Calculated properties

- trigonal NbMoW2S8 in P3m1: PBE+D3(BJ) unit cell volume 211.4 Å³, number of formula units Z 1
- tetragonal SnZr2Mg in P4/mmm: OFR2 unit cell volume (Z = 1) 85.03 Å³